DFT results

LDA+U run on CdZnHg2STe3 [Amm2] finished: energy of mixing from CdHg3STe3 and CdZn3STe3 in the Amm2 structure = 4.527 meV/atom